Calculated properties

| Compound | Symmetry | Theory | Result |
|---|---|---|---|
| orthorhombic LaCuMg2S4 | Cmcm | r2SCAN + SOC | thermoelectric power of the undoped crystal at 900 K -402 μV/K |
| ScPtSi3 | P2/m | DFT (r2SCAN) | L* value 75; CIELAB a* 1; CIE 1976 b* coordinate 0.00; chroma in the CIE L*a*b* colour space 1 |